Computed values

AlYN$_2$ (Pmc2$_1$) by DFT (r2SCAN) → cell volume 110.7 Å³, number of atoms in the cell 8
In$_3$Se$_2$ (R-3m) by r2SCAN+rVV10 → volume of the conventional unit cell (hexagonal axes) 395.2 Å³, number of formula units Z 3
Al$_3$Ga$_3$ScSb$_7$ (R3m) by PET-OMat-S+D3(BJ) (machine-learned potential) → unit cell volume (hexagonal axes, 42 atoms) 1248 Å³, volume per atom 29.72 Å³
Mn$_3$N$_2$ (R-3c) by DFT (r2SCAN) → cell volume (hexagonal axes) 322.2 Å³, number of atoms in the cell 30
TlAgSe (Pnma) by hybrid DFT (HSE06) → unit cell volume (12 atoms) 300.8 Å³
AlB2-type NbB2 (P6/mmm) by DFT (r2SCAN) → unit cell volume (Z = 1) 27.68 Å³, volume per atom 9.226 Å³
In$_2$Sc$_3$N$_5$ (C2/m) by RPBE → volume of the unit cell (20 atoms) 249.5 Å³, volume per atom 12.47 Å³
hcp Ag by EAM (force field) → conventional cell volume 34.00 Å³, number of atoms in the cell 2
alpha-AlLiO$_2$ (R-3m) by rigid-ion Morse (force field) → unit cell volume (hexagonal axes) 95.33 Å³, number of atoms in the cell 12
Cr$_2$CdS$_4$ thiospinel by DFT (PBE) → unit-cell volume (56 atoms) 1096 Å³
Tl$_2$RbSeF (P2$_1$/m) by r2SCAN+rVV10 → unit cell volume 293.4 Å³, number of formula units Z 2
CuNb$_5$ (P4/mmm) by DFT-LDA → cell volume (Z = 1) 97.02 Å³, volume per atom 16.17 Å³